First-principles data

When KCuF₂ (I-42d) is calculated with MS1, the V/N is 16 Å^3/atom. We ran r²SCAN on Hf₂Hg₄Zn (P4/mmm) and found that its shear elastic modulus is 29 GPa and its elastic modulus (E) is 78 GPa.